Calculated properties

* GeZrO$_3$ [R3m, #160]: hybrid DFT (HSE06) (remark: doubtful: two programs disagree under PBEsol) unit-cell volume (hexagonal axes, 15 atoms) 214.6 Å³, volume per atom 14.31 Å³